Computed values

| formula | symmetry | functional | result |
|---|---|---|---|
| Cs$_4$SrPb$_3$F$_{12}$ | Im$\bar{3}$m | r2SCAN shifted to the HSE06 gap | n(0) 1.63; electronic contribution to the dielectric constant 2.67; index of refraction at 589 nm 1.66; constringence 32; direct optical absorption onset E$_{onset}$ at 1 μm⁻¹ 4.60 eV; calculated blueshift of the absorption onset from the bandgap 0.01 eV |
| TlCoHfS$_3$ | P2$_1$/m | r2SCAN shifted to the HSE06 gap | n(0) 2.92; electronic contribution to the dielectric constant 8.51; index of refraction at 589 nm 3.12; birefringence in the long-wavelength limit 0.375; 589 nm birefringence 0.353; direct optical absorption onset E$_{onset}$ at 1 μm⁻¹ 1.41 eV |
| SrN$_2$I$_2$ | C2/m | r2SCAN+rVV10 shifted to the HSE06 gap | n(0) 1.72; electronic contribution to the dielectric constant 2.95; index of refraction at 589 nm 1.76; birefringence in the long-wavelength limit 0.074; 589 nm birefringence 0.079; constringence 27 |